r2SCAN+U predicts that Rb4YCr2F12 [I41md] has a magnetic moment of 0.00 μB per formula unit. r2SCAN gives trigonal Co$_{2}$Ga$_{2}$Ge [No. 164] a magnetic moment of 0.00 μB per formula unit. r2SCAN gives orthorhombic ThNiSi$_{2}$ [No. 63] a magnetic moment of 0.00 μB per formula unit. r2SCAN gives CaPdIO6 [P-31c] a magnetic moment of 0.00 μB per formula unit. r2SCAN+rVV10 predicts that SnTeO4 [I4/mcm] has a magnetic moment of 0.00 μB per formula unit. r2SCAN gives cubic BaSrO$_{2}$ [No. 227] a magnetic moment of 0.00 μB per formula unit. HSEsol predicts that triclinic ZnGa$_{7}$Al$_{8}$Sb$_{16}$ [No. 1] has a magnetic moment of 0.00 μB per formula unit. r2SCAN gives TlBi2CuSe4 [R3m] a magnetic moment of 0.00 μB per formula unit. r2SCAN+U predicts that monoclinic LiBe$_{2}$MoO$_{4}$ [No. 13] has a magnetic moment of 0.00 μB per formula unit. r2SCAN gives triclinic ruthenium tetraphosphide a magnetic moment of 0.00 μB per formula unit. r2SCAN predicts that monoclinic CaYNiSi$_{2}$ [No. 12] has a magnetic moment of 0.00 μB per formula unit. r2SCAN predicts that trigonal Ca$_{2}$CuIn [No. 164] has a magnetic moment of 0.00 μB per formula unit. r2SCAN predicts that SrCd2Cl6 [Pbcn] has a magnetic moment of 0.00 μB per formula unit. HSE06 predicts that Rb2CrO3 [C2/c] has a magnetic moment of 2.00 μB per formula unit. rSCAN gives tetragonal TiCo$_{2}$Ta [No. 123] (remark: not the ground state) a magnetic moment of 2.89 μB per formula unit. r2SCAN+rVV10 gives orthorhombic BaCaGa$_{4}$O$_{8}$ [No. 44] a magnetic moment of 0.00 μB per formula unit.